ScPdSb2 in P4/nmm / PBEsol / formation energy: -0.7 eV/atom
half-Heusler ZrRuTe / r2SCAN / formation energy: -0.8 eV/atom